| crystal | space group | functional | result | experiment |
|---|---|---|---|---|
| orthorhombic Sc2S3 | Immm, no. 71 | r2SCAN+rVV10 | formation energy from the elements -2.2 eV per atom | Sc2S3 (Fddd): formation enthalpy = -1171.5 kJ/mol (298 K) |
| hexagonal ZrMg7 | P-6m2, no. 187 | r2SCAN | principal component of the electric field gradient at the zirconium site 5.70 ×10²¹ V/m²; electric field gradient asymmetry η at the zirconium nucleus 0.00; absolute value of the nuclear quadrupole coupling constant of zirconium 24.3 MHz; highest Zr NQR frequency 7.28 MHz | - |